compound	space group	method	cell volume V (20 atoms) [Å³]
Cs5HBr3F	Cm	r²SCAN+SOC	819.3